When Sn4GeSi7 (No. 6) is calculated with PET-OMAD-S (machine-learned potential), the unit-cell volume (12 atoms) is 293.8 Å³.